Calculated properties

formula	space group	theory	result
ScAlN₂	R3̄m	PBEsol	unit cell volume (hexagonal axes) 117.1 Å³; number of atoms in the cell 12
RbPtF6	R-3m	LDA	unit cell volume (hexagonal axes, Z = 3) 328.6 Å³
CsNb₃S₆	P3̄1m	r2SCAN	unit cell volume 268.0 Å³; number of atoms in the cell 10
NdAl₂Ge₂	P3̄m1	r2SCAN	unit cell volume 108.7 Å³; number of atoms in the cell 5
CrMoN₂	P3m1	PBEsol	unit cell volume 71.01 Å³; number of atoms in the cell 8; volume per atom 8.877 Å³
Rb₂Cr₂O₇	C2/c	PET-OMat-S (machine-learned potential)	unit cell volume 852.4 Å³; number of formula units Z 4; volume per atom 19.37 Å³
Rh2BiPS2	P21	HSE06	unit cell volume (Z = 2) 206.7 Å³
zinc-blende BeSe	F4̄3m	WC	unit cell volume (8 atoms) 136.1 Å³; volume per atom 17.01 Å³
Ga2AlBN4	P-42m	SCAN+rVV10	unit cell volume (8 atoms) 76.45 Å³
HfV₂Rh₉	P3̄m1	HSE06	unit cell volume (Z = 1) 165.2 Å³
CaSn₃Se₄	Pm3̄m	PBEsol	unit cell volume (Z = 1) 209.8 Å³
Mg₂Co₅O₇	Imm2	rigid-ion Morse (force field)	unit cell volume 337.2 Å³; number of formula units Z 2
Mg3CuO4	Pm-3m	r2SCAN	unit cell volume (Z = 1) 73.69 Å³
HfSe2	P21/c	PET-OMAD-S (machine-learned potential)	unit cell volume 265.5 Å³; number of atoms in the cell 12; volume per atom 22.13 Å³
In₅AlP₅As	P3m1	PET-OMAD-S (machine-learned potential)	unit cell volume (Z = 1) 299.6 Å³; volume per atom 24.97 Å³
VTaGe	I4/mmm	PBEsol	unit cell volume 190.2 Å³; number of atoms in the cell 12